r²SCAN gives SnPd7Ge2 in #139 a conventional cell volume of 324.0 Å³, a number of formula units Z of 2 and a volume per atom of 16.20 Å³.